When Zr<sub>6</sub>O<sub>11</sub> in Pmm2, #25 is calculated with r2SCAN shifted to the HSE06 gap, the index of refraction along a at a wavelength of 589 nm is 3.24, the refractive index along the b axis at 589 nm is 2.63 and the c-axis refractive index at 589 nm is 2.60.
When NaPaOSe<sub>2</sub> in Cmcm, #63 is calculated with r2SCAN shifted to the HSE06 gap, the index of refraction along a at a wavelength of 589 nm is 3.26, the refractive index along the b axis at 589 nm is 2.65 and the c-axis refractive index at 589 nm is 4.01.
We ran r2SCAN+U+rVV10 shifted to the HSE06 gap on Ag<sub>2</sub>VCl<sub>5</sub> in Imm2, #44 and found that its index of refraction along a at a wavelength of 589 nm is 1.94, its refractive index along the b axis at 589 nm is 2.06 and its c-axis refractive index at 589 nm is 2.16.
When Ba<sub>2</sub>GeO<sub>4</sub> in Pnma, #62 is calculated with r2SCAN shifted to the HSE06 gap, the index of refraction along a at a wavelength of 589 nm is 1.75, the refractive index along the b axis at 589 nm is 1.76 and the c-axis refractive index at 589 nm is 1.76. When Ba2GeO4 (Pnma) is measured, the refractive index is 1.87 (orthorhombic, at 589 nm, greatest principal value) and the refractive index is 1.83 (orthorhombic, at 589 nm, least principal value).
We ran r2SCAN+U shifted to the HSE06 gap on KFe<sub>2</sub>(HSeO<sub>3</sub>)(SeO<sub>3</sub>)<sub>3</sub> in P2, #3 and found that its RI at 589 nm (vibration direction 29° from a) is 1.88, its refractive index (589 nm, 21° from c) is 1.99 and its refractive index along the b axis at 589 nm is 2.03.
We ran r2SCAN shifted to the HSE06 gap on Cs<sub>5</sub>OsO<sub>6</sub> in C2/m, #12 and found that its n(589 nm, E nearly ⊥ ac) is 2.00, its RI at 589 nm (vibration direction 10° from a) is 2.16 and its RI at 589 nm (close to the ab-plane normal) is 2.27.
When AgCd2AlTe4 in I-42m is calculated with r2SCAN+rVV10 shifted to the HSE06 gap, the ordinary-ray index of refraction at a wavelength of 589 nm is 3.08 and the c-axis refractive index at 589 nm is 3.06.
We ran r2SCAN+rVV10 shifted to the HSE06 gap on KSr<sub>2</sub>InBr<sub>6</sub> in R3, #146 and found that its ordinary-ray index of refraction at a wavelength of 589 nm is 1.84 and its c-axis refractive index at 589 nm is 1.82.